First-principles data

When the (010) surface of In3Ga2P4Sb (Cm) (6.2 Å film) is calculated with HSE, the surface ionization energy is 5.55 eV. We ran r²SCAN on MnCo5Ga4 (P4/mmm, No. 123) and found that its magnetic moment is 0.48 μB/atom. We ran r²SCAN on BaTi10Tc8Ge2 (P4/mmm) and found that its formation energy is -0.56 eV/atom. We ran rev-vdW-DF2 on ReSSe (Cm) and found that its lowest optical phonon at the zone centre (negative if imaginary) is 65.55 cm⁻¹. We ran r2SCAN+rVV10 on ZnInBrCl2 (P21/m) and found that its electron effective mass is 1.00 m_e. We ran r²SCAN on Ti2V10W3Ag5 (P4/nmm) and found that its density is 9.33 g/cm³, its cohesive energy is 4.74 eV/atom and its states at Fermi level is 0.933 per eV per atom. We ran HSE on C7H19CoN12 (P-1, No. 2) and found that its theoretical band gap is 3.57 eV. We ran r2SCAN+rVV10 on C18H18Cu3N18Na2O6 (P-1, No. 2) and found that its hole density of states mass is 4.5 m_e, its effective density of valence states at 300 K is 2.4e+20 per cm³, its distance to the next valence band of its spin is 0.05 eV and its distance to the valence top of the other spin is 0.03 eV. When Ag2ZnGeTe4 (I-4, No. 82) is calculated with HSE, the complexity factor of the holes in HSE06 is 0.9, the hole mass in HSE06, in the lightest direction is 0.22 mₑ, the hole mass in HSE06, in the heaviest direction is 0.44 mₑ, the least vertical distance from the holes' band to the next, near its edge, in HSE06 is 0.09 eV, the assured complexity factor of the holes in HSE06 is 0.9 and the assured density-of-states mass of the holes in HSE06 is 0.31 mₑ. When CsSrIrCl6 (P312, No. 149) is calculated with r2SCAN+SOC, the valence split off energy is 0.60 eV, the valence spin splitting is 14 meV and the conduction spin splitting is 4 meV. We ran HSE06+SOC on free carriers (electrons) in ordered Hg0.2Cd0.8Se (R3m, No. 160) and found that its Seebeck coefficient at 300 K (doping 1e+18 per cm³) is -189 μV/K and its Seebeck coefficient at 300 K (doping 1e+19 per cm³) is -61 μV/K. When Na2ZnCl4 (Pnma) is calculated with r²SCAN, the shear modulus is 8.6 GPa, the Young's modulus is 22.6 GPa, the Poisson ratio is 0.31, the density is 2.40 g/cm³, the hydrostatic bulk modulus is 18.9 GPa and the universal anisotropy index is 0.28.